Simulation summary

DFT (r2SCAN) predicts that FeCu6Zn12 (space group R-3) has a V_zz at the Fe nucleus of 1.72 ×10²¹ V/m², an iron electric field gradient (EFG) asymmetry parameter of 0.34, a V_zz at the Cu nucleus of 1.81 ×10²¹ V/m², a copper electric field gradient (EFG) asymmetry parameter of 0.62, a size of the Cu NMR quadrupolar coupling C_Q of 9.65 MHz and a max. NQR freq. (Cu) of 5.12 MHz.